Task: estimate the r2SCAN meta-GGA result for PdGaAl (#107).
Answer: states at the Fermi level per eV per atom of its element (Pd 4d) 0.15, states at the Fermi level per eV per atom of its element (Ga 4s) 0.092, states at the Fermi level per eV per atom of its element (Ga 4p) 0.15 and states at the Fermi level per eV per atom of its element (Al 3p) 0.15

Q: What does r2SCAN meta-GGA give for K2AgPdF6 (#225)?
A: The states at the Fermi level per eV per atom of its element (Ag 4d) is 0.26, the states at the Fermi level per eV per atom of its element (Pd 4d) is 0.51 and the states at the Fermi level per eV per atom of its element (F 2p) is 0.084.

Task: estimate the r2SCAN meta-GGA result for YMgIrPd (#216).
Answer: states at the Fermi level per eV per atom of its element (Y 4d) 0.29, states at the Fermi level per eV per atom of its element (Ir 5d) 0.21 and states at the Fermi level per eV per atom of its element (Pd 4d) 0.14

Task: estimate the r2SCAN meta-GGA result for TbNi2P2 (#139).
Answer: states at the Fermi level per eV per atom of its element (Tb 5d) 0.29, states at the Fermi level per eV per atom of its element (Ni 3d) 0.38 and states at the Fermi level per eV per atom of its element (P 3p) 0.19

Q: What does r2SCAN meta-GGA give for Ca2Pd2Bi (#71)?
A: The states at the Fermi level per eV per atom of its element (Ca 3d) is 0.18, the states at the Fermi level per eV per atom of its element (Pd 4d) is 0.34, the states at the Fermi level per eV per atom of its element (Bi 6s) is 0.024 and the states at the Fermi level per eV per atom of its element (Bi 6p) is 0.51.

Task: estimate the r2SCAN meta-GGA result for MoGe2 (molybdenum digermanide) (#62).
Answer: states at the Fermi level per eV per atom of its element (Mo 4d) 0.26, states at the Fermi level per eV per atom of its element (Ge 4s) 0.002 and states at the Fermi level per eV per atom of its element (Ge 4p) 0.017

Task: estimate the r2SCAN meta-GGA result for Ba2LaReO6 (#225).
Answer: states at the Fermi level per eV per atom of its element (Ba 5d) 0.11, states at the Fermi level per eV per atom of its element (La 5d) 0.063, states at the Fermi level per eV per atom of its element (La 4f) 0.077, states at the Fermi level per eV per atom of its element (Re 5d) 2.36 and states at the Fermi level per eV per atom of its element (O 2p) 0.22

Task: estimate the r2SCAN meta-GGA result for Mg4Pd2Ga3 (#12).
Answer: states at the Fermi level per eV per atom of its element (Pd 4d) 0.14, states at the Fermi level per eV per atom of its element (Ga 4s) 0.049 and states at the Fermi level per eV per atom of its element (Ga 4p) 0.44